compound	space group	method	result
ZnAs2F12	P-1	r2SCAN+D3(BJ)	conventional cell volume (Z = 1) 179.6 Å³
Y₂CO	#166	r²SCAN	conventional cell volume (hexagonal axes, Z = 3) 184.0 Å³